Simulation summary

crystal	case	theory	κ_L,c(300 K) from DFT (r2SCAN) + phonon BTE [W m-1 K-1]	measured
2H delafossite CuAlO2	temperature: 300	r²SCAN	82.47	CuAlO2 (delafossite, R-3m): thermal conductivity = 3.5 W/(m K) (298 K)